Calculated properties

Task: estimate the r²SCAN+rVV10 result for Sb2S3(100) (Pnma) covered by NbIr3(110) (Pm-3m) (remark: this method failed a lab check: work of separation).
Answer: W_sep 2.45 J/m^2

Q: What does r²SCAN+rVV10 give for the Ru(0001)/Ta2C(01−12) interface?
A: The W_sep is 4.49 J/m^2, the effective work of adhesion min(W_sep, 2γ_metal) is 4.49 J/m^2, the contact angle (CA) is 67 ° and the interfacial distance is 1.92 Å.

Q: What does r²SCAN+rVV10 give for P4/nmm PbClF(001) on C2/m Al2O3(100)?
A: The W_sep is 0.324 J/m^2, the smallest cross-interface atomic separation is 2.80 Å and the interfacial dipole shift is -0.306 eV.

Task: estimate the r²SCAN+rVV10 result for GdNbO4(010) (C2/c) covered by GaP(110) (F-43m).
Answer: W_sep 0.54 J/m^2, smallest cross-interface atomic separation 2.05 Å and interfacial dipole shift 0.77 eV

Task: estimate the r²SCAN+rVV10 result for the Cu(111)/TaN-terminated Ta2N(−12−11) interface.
Answer: W_sep 3.39 J/m^2, effective work of adhesion min(W_sep, 2γ_metal) 3.39 J/m^2, contact angle (CA) 33.9 ° and interfacial distance 2.12 Å

Task: estimate the r²SCAN+rVV10 result for BAsO4(100) (I-4) covered by Ti2AlC(0001) (P6_3/mmc) (remark: this method failed a lab check: work of separation).
Answer: W_sep 4.89 J/m^2

Q: What does r²SCAN+rVV10 give for P-3m1 CaZn2P2(0001) on P63/mmc InSe(0001)?
A: The W_sep is 0.45 J/m^2, the smallest cross-interface atomic separation is 2.75 Å and the interfacial dipole shift is 0.55 eV.

Q: What does r²SCAN+rVV10 give for Immm Nb3B4(001) on Fddd TiSi2(111)?
A: The W_sep is 3.79 J/m^2, the smallest cross-interface atomic separation is 2.09 Å and the contact potential V_c is -0.41 eV.

Task: estimate the r²SCAN+rVV10 result for Pnma Ca2SiO4(010) on Pbcn CaNb2O6(100).
Answer: W_sep 1.78 J/m^2, smallest cross-interface atomic separation 2.23 Å and interfacial dipole shift 1.33 eV

Q: What does r²SCAN+rVV10 give for F-43m ZnS(110) on Pbam Ca2SnO4(101)?
A: The W_sep is 0.870 J/m^2, the smallest cross-interface atomic separation is 1.95 Å and the interfacial dipole shift is 1.63 eV.

Task: estimate the r²SCAN+rVV10 result for Pm-3m RuAl(100) on Cmce LaOS(201) (remark: this method failed a lab check: work of separation).
Answer: W_sep 2.49 J/m^2

Task: estimate the r²SCAN+rVV10 result for ZnO(11-20) (P6_3mc) covered by Ca2GeO4(010) (Pnma), fit 2.
Answer: W_sep 1.27 J/m^2, smallest cross-interface atomic separation 1.89 Å and interfacial dipole shift -1.60 eV

Q: What does r²SCAN+rVV10 give for Fm-3m CaO(100) on Fm-3m BaTe(100)?
A: The W_sep is 0.474 J/m^2, the smallest cross-interface atomic separation is 2.91 Å and the interfacial dipole shift is -0.975 eV.

Q: What does r²SCAN+rVV10 give for bilayer Ni2AsTe2 (remark: this method failed a lab check: work of separation)?
A: The work of separation W_sep is 0.378 J/m^2.

Q: What does r²SCAN+rVV10 give for the Cu(111)/TiC(001) interface?
A: The W_sep is 2.50 J/m^2, the effective work of adhesion min(W_sep, 2γ_metal) is 2.50 J/m^2, the contact angle (CA) is 69.5 ° and the interfacial distance is 2.07 Å.
Experiment gives Cu on TiC a work of adhesion of 0.723 J/m² (ceramic, 1373 K, liquid Cu, after 180 min, literature surface tension, sessile drop contact angle).

Task: estimate the r²SCAN+rVV10 result for AlInN2(100) (Pmc2_1) [wurtzite (11-20)] covered by Sb2Se3(100) (Pnma).
Answer: W_sep 1.01 J/m^2, smallest cross-interface atomic separation 2.14 Å and interfacial dipole shift 0.16 eV

Q: What does r²SCAN+rVV10 give for P63/mmc RhTe(10-10) on Im-3m Cr(110)?
A: The W_sep is 2.68 J/m^2, the smallest cross-interface atomic separation is 2.57 Å and the contact potential V_c is -0.0100 eV.

Task: estimate the r²SCAN+rVV10 result for P63/mmc Cr2AlC(10-10) on P42/mnm IrO2(100).
Answer: W_sep 3.02 J/m^2, smallest cross-interface atomic separation 1.79 Å and contact potential V_c -1.75 eV

Q: What does r²SCAN+rVV10 give for SrZnO2(100) (Pnma) covered by Ag(100) (Fm-3m), fit 4 (remark: this method failed a lab check: work of separation)?
A: The W_sep is 0.702 J/m^2.

Q: What does r²SCAN+rVV10 give for NaH(100) (Fm-3m) covered by PtSb(10-10) (P6_3/mmc) (remark: this method failed a lab check: work of separation)?
A: The W_sep is 0.273 J/m^2.

Q: What does r²SCAN+rVV10 give for the Cu(111)/Ti-terminated Ti2SnC(0001) interface?
A: The W_sep is 4.13 J/m^2, the effective work of adhesion min(W_sep, 2γ_metal) is 3.71 J/m^2, the contact angle (CA) is 0 ° and the interfacial distance is 2.25 Å.

Q: What does r²SCAN+rVV10 give for Pnma ZrGe(010) on Cmc21 Si2N2O(110) (remark: this method failed a lab check: work of separation)?
A: The W_sep is 1.92 J/m^2.

Task: estimate the r²SCAN+rVV10 result for CoSi(100) (P2_13) covered by BaAg5(10-10) (P6/mmm).
Answer: W_sep 1.88 J/m^2, smallest cross-interface atomic separation 2.50 Å and contact potential V_c -1.82 eV

Q: What does r²SCAN+rVV10 give for BN(0001) (P6_3/mmc) covered by KCl(100) (Fm-3m)?
A: The W_sep is 0.251 J/m^2, the smallest cross-interface atomic separation is 3.37 Å and the interfacial dipole shift is 0.167 eV.

Q: What does r²SCAN+rVV10 give for InP(110) (F-43m) covered by Gd3NbO7(100) (Cmcm)?
A: The W_sep is 1.19 J/m^2 and the smallest cross-interface atomic separation is 2.08 Å.

Task: estimate the r²SCAN+rVV10 result for YTaO4(010) (P2/c) covered by GaO2H(100) (Pnma).
Answer: W_sep 0.82 J/m^2, smallest cross-interface atomic separation 1.62 Å and interfacial dipole shift -0.80 eV

Task: estimate the r²SCAN+rVV10 result for Pm-3m RuAl(110) on F-43m CdSe(110) (remark: this method failed a lab check: work of separation).
Answer: W_sep 1.72 J/m^2

Q: What does r²SCAN+rVV10 give for SnO2(110) (P4_2/mnm) covered by Mg2Ge(110) (Fm-3m)?
A: The W_sep is 1.59 J/m^2, the smallest cross-interface atomic separation is 1.99 Å and the interfacial dipole shift is -1.50 eV.

Task: estimate the r²SCAN+rVV10 result for AgAlSe2(101) (I-42d) covered by FePt(101) (P4/mmm) (remark: this method failed a lab check: work of separation).
Answer: W_sep 1.39 J/m^2

Q: What does r²SCAN+rVV10 give for the Ni(111)/polar orthorhombic hafnia-structured HfO2(210) interface (remark: this method failed a lab check: a work of adhesion's change between two substrates)?
A: The W_sep is 1.52 J/m^2, the effective work of adhesion min(W_sep, 2γ_metal) is 1.52 J/m^2 and the contact angle (CA) is 113 °.

Q: What does r²SCAN+rVV10 give for WO3(001) (P4/nmm) covered by CoPt(001) (P4/mmm) (remark: this method failed a lab check: work of separation)?
A: The W_sep is 1.60 J/m^2.

Q: What does r²SCAN+rVV10 give for Pm-3m ScRh3(100) on Cmc21 Bi2GeO5(100) (remark: this method failed a lab check: work of separation)?
A: The W_sep is 2.93 J/m^2.